## YNbxTa1−xO4 (x = 0.75) [C2/c, monoclinic], random solid solution
HSE06 results
band gap from the valence band maximum to the conduction band edge near k = (0, 0.85, 0): 5.31 eV
band gap from the valence band maximum to the conduction band edge near k = (0.01, 0.11, 0.35): 5.31 eV
band gap from the valence band maximum to the conduction band edge near k = (0.77, 0, −0.37): 5.50 eV
band gap from the valence band maximum to the conduction band edge near k = (0.21, 1, −0.29): 5.62 eV